Computed values

With DFT (r2SCAN), we obtain for FeCo (Amm2) a mean Bader atomic volume of iron of 11.1 Å^3 and a mean Bader atomic volume of cobalt of 11.7 Å^3. With hybrid DFT (HSE06), we obtain for ThV2O6(SeO3) (Pbcm) a theoretical bandgap energy of 3.63 eV. With r2SCAN+rVV10, we obtain for ordered Ba0.5Ca0.5Te (Pmmn, No. 59) an average volume per atom of 37.6 Å^3/atom. With r2SCAN with HSE06 band edges, we obtain for substitutional Mn on the Mg site in Mg2Ti3O8 (P63mc, No. 186) (site 2b at 1/3 2/3 0.39) a photoluminescence linewidth at 300 K for recombination of a valence-band hole with the defect in charge state +1 of 0.72 eV. Calculations on La3Pt7B2 (R-3m, No. 166) with DFT (r2SCAN) yield a bulk modulus B0 of 167 GPa. Calculations on Sc3WO7 (C2221, No. 20) with r2SCAN+U yield an average net Bader charge per Sc atom of 2.13 e, an average net Bader charge per W atom of 2.91 e and an average net Bader charge per O atom of -1.33 e. With r2SCAN+rVV10, we obtain for La2Al2I (P63/mmc) a hyperbolic spectral bandwidth Δ(ħω) of 0.13 eV and a mean interband ε″ (800–2500 nm) of 18. With r2SCAN+U+rVV10, we obtain for MnV2Br6 (C2/m) a hole effective mass along [010] of 3.2 m_e and a hole effective mass along [100] of 9.3 m_e. Calculations on ZnV2Cl6 (C2/m, No. 12) with hybrid DFT (HSE06) yield a theoretical bandgap energy of 3.92 eV. With hybrid DFT (HSE06), we obtain for a sheet of Mn2Ga2Se5 (two layers, parallel, Se over a deeper Se) (remark: doubtful) an EA of 4.08 eV. Calculations on Rb3MgCd2Cl9 (P-3m1, No. 164) with hybrid DFT (HSE06) yield a theoretical minimum direct band gap of 4.17 eV and a theoretical band gap in the presence of spin-orbit coupling of 4.11 eV. With DFT (r2SCAN), we obtain for SrPtAl4 (Cmcm, No. 63) a plasma frequency of 4.89 eV, a √⟨v_F²⟩ of 8.04 ×10⁵ m/s, a ρ0λ product of 17.5 ×10⁻¹⁶ Ω m², a lowest plasma frequency ωp of 3.20 eV, a largest intraband plasma frequency of 5.99 eV and a ρλ along the most favorable axis of 11.8 ×10⁻¹⁶ Ω m².